Computed values

At the MACE-MPA-0 (machine-learned potential) level, Ge2ZrTiO6 (space group P4mm) shows a volume of the conventional unit cell of 135.8 Å³, a number of formula units Z of 1 and a volume per atom of 13.58 Å³.

At the GGA-PBEsol level, LaTcPO (space group P4/nmm) shows a unit-cell volume (Z = 2) of 137.9 Å³ and a volume per atom of 17.24 Å³.

At the r²SCAN level, CsPbSi2O4Cl (space group P-3m1) shows a unit cell volume (Z = 2) of 444.2 Å³.

According to r²SCAN, Sn(PO<sub>4</sub>)F (space group Pnma) has a unit-cell volume (Z = 4) of 359.0 Å³.

According to SevenNet-l3i5 (machine-learned potential), GeSb<sub>2</sub>O<sub>6</sub> (space group R3) has a cell volume (hexagonal axes) of 375.3 Å³ and a number of formula units Z of 3.

At the GGA-PBE level, cubic perovskite BaPbO<sub>3</sub> shows a unit cell volume of 81.94 Å³ and a number of formula units Z of 1.

At the GGA-PBEsol level, LaPt<sub>2</sub>SnP (space group P4/nmm) shows a unit cell volume (Z = 2) of 199.5 Å³ and a volume per atom of 19.95 Å³.

According to r²SCAN, ScIn3S6 (space group R3) has a unit cell volume (hexagonal axes, Z = 3) of 661.5 Å³.

According to PET-OMAD-S (machine-learned potential), Ti2CSi (space group P63/mmc) has a cell volume of 100.6 Å³, a number of formula units Z of 2 and a volume per atom of 12.58 Å³.

At the r²SCAN level, Hf<sub>13</sub>Ta<sub>2</sub>WC<sub>9</sub>N<sub>7</sub> (space group P4/mmm) shows a unit cell volume (64 atoms) of 755.8 Å³ and a volume per atom of 11.81 Å³.

According to r2SCAN0, Li<sub>3</sub>Ca<sub>2</sub>SbO<sub>6</sub> (space group C2/m) has a unit cell volume (24 atoms) of 274.1 Å³.

At the HSE level, Sb<sub>2</sub>SiO<sub>5</sub> (space group Cmc2<sub>1</sub>) (remark: doubtful: it relaxed to a cell whose proportions differ from the given one's by over 8%) shows a unit cell volume of 444.8 Å³ and a number of formula units Z of 4.

At the SevenNet-l3i5 (machine-learned potential) level, LiBiZr2O6 (space group P4/mmm) shows a volume of the unit cell of 142.3 Å³ and a number of atoms in the cell of 10.

At the GGA-PBE level, CsAcBr4 (space group P4/nbm) shows a unit cell volume of 476.4 Å³ and a number of atoms in the cell of 12.

At the r²SCAN level, Al<sub>2</sub>TeS<sub>4</sub> (space group I4/m) shows a unit-cell volume (Z = 2) of 334.7 Å³ and a volume per atom of 23.91 Å³.

At the GGA-PBEsol level, Zr<sub>6</sub>AgAu<sub>2</sub> (space group Fmmm) shows a unit-cell volume of 738.0 Å³ and a number of formula units Z of 4.

At the r2SCAN+rVV10 level, C<sub>10</sub>H<sub>11</sub>NO<sub>3</sub>S (space group P-1) shows a volume of the unit cell of 481.0 Å³ and a number of atoms in the cell of 52.

At the GGA-PBE level, LiPt2 (space group Fd-3m) shows a unit cell volume (Z = 8) of 411.4 Å³ and a volume per atom of 17.14 Å³.

At the rev-vdW-DF2 level, B2 RhY (space group Pm-3m) shows a conventional cell volume of 39.47 Å³ and a number of formula units Z of 1.

At the GGA-PBEsol level, Zr<sub>4</sub>RhFe (space group I422) shows a cell volume (Z = 2) of 225.0 Å³.

According to r2SCAN+U, CoVAsO6 (space group P-31c) has a unit cell volume (18 atoms) of 180.5 Å³.

According to GGA-PBEsol, InGaAs2 (space group P3m1) has a cell volume of 101.8 Å³, a number of formula units Z of 1 and a volume per atom of 25.45 Å³.

At the PBE+D3(BJ) level, Rb<sub>2</sub>Mg<sub>2</sub>SbBi (space group P4mm) shows a unit cell volume of 204.0 Å³, a number of formula units Z of 1 and a volume per atom of 34.00 Å³.

According to MACE-MPA-0 (machine-learned potential), Sn<sub>2</sub>ZrTiO<sub>6</sub> (space group I4mm) (remark: doubtful: it relaxed to a cell whose proportions differ from the given one's by over 8%) has a unit cell volume of 304.9 Å³, a number of formula units Z of 2 and a volume per atom of 15.24 Å³.